monoclinic MgGa2GeO6 (space group No. 15), at 300 K by r2SCAN => frequency at 50% cumulative lattice thermal conductivity for 100 nm grains 63 cm-1, frequency at 90% cumulative lattice thermal conductivity for 100 nm grains 234 cm-1
tetragonal BaLa2CoS5 (space group No. 140), at 300 K by r2SCAN => frequency at 50% cumulative lattice thermal conductivity for 100 nm grains 50 cm-1, frequency at 90% cumulative lattice thermal conductivity for 100 nm grains 154 cm-1
orthorhombic Bi2MnRuO8 (space group No. 65), at 300 K by r2SCAN+U => frequency at 50% cumulative lattice thermal conductivity for 100 nm grains 84 cm-1, frequency at 90% cumulative lattice thermal conductivity for 100 nm grains 226 cm-1
rhombohedral Mn3CrO6 (space group No. 148), at 300 K by r2SCAN+U => frequency at 50% cumulative lattice thermal conductivity for 100 nm grains 89 cm-1, frequency at 90% cumulative lattice thermal conductivity for 100 nm grains 258 cm-1